Simulation summary

Within r²SCAN, amorphous Si50B37P13 oxide (remark: a learned potential made the glass) is found to have a static dielectric constant of 3.82.

Within r²SCAN, melt-quenched amorphous Zr0.57Hf0.16Y0.16Ti0.11O1.92 (remark: a learned potential made the glass) is found to have a static dielectric constant of 24.079.

Within r²SCAN, melt-quenched amorphous Ta0.76Zr0.24O2.38 (remark: a learned potential made the glass) is found to have a static dielectric constant of 19.993.

melt-quenched amorphous Zr0.84Ti0.11Hf0.05O2 was studied in r²SCAN (remark: a learned potential made the glass), where its static dielectric constant equals 22.109.

melt-quenched amorphous Sn0.7Ga0.15In0.15O1.85 was studied in r²SCAN (remark: a learned potential made the glass), where its static dielectric constant equals 14.1.

Within r²SCAN, melt-quenched amorphous Hf0.6Sr0.33Ti0.07O1.67 (remark: a learned potential made the glass) is found to have a static dielectric constant of 16.1.

melt-quenched amorphous B0.57Si0.23Al0.2O1.615 was studied in r²SCAN (remark: a learned potential made the glass), where its static dielectric constant equals 4.315.

melt-quenched amorphous Hf0.54Si0.28Al0.13Zr0.05O1.935 was studied in r²SCAN (remark: a learned potential made the glass), where its static dielectric constant equals 11.730.

melt-quenched amorphous Al₀.₆₆Ge₀.₂₅Ti₀.₀₉Ox was studied in r²SCAN (remark: a learned potential made the glass), where its static dielectric constant equals 9.650.

Within r²SCAN, melt-quenched amorphous Ta0.85W0.15O2.575 (remark: a learned potential made the glass) is found to have a static dielectric constant of 17.971.

melt-quenched amorphous Ta0.43Zr0.28Y0.24Hf0.05O2.095 was studied in r²SCAN (remark: a learned potential made the glass), where its static dielectric constant equals 20.420.

melt-quenched amorphous Hf0.58Y0.36Al0.06O1.79 was studied in r²SCAN (remark: a learned potential made the glass), where its static dielectric constant equals 18.8.

Within r²SCAN, melt-quenched amorphous As0.38Te0.25Se0.37 (remark: a learned potential made the glass) is found to have a static dielectric constant of 14.749.

Within r²SCAN, melt-quenched amorphous SiCaOxNy (Si:Ca = 87:13, O:N = 38:62) (remark: a learned potential made the glass) is found to have a static dielectric constant of 8.697.

Within r²SCAN, melt-quenched amorphous Hf0.52Lu0.35Al0.13O1.76 (remark: a learned potential made the glass) is found to have a static dielectric constant of 15.278.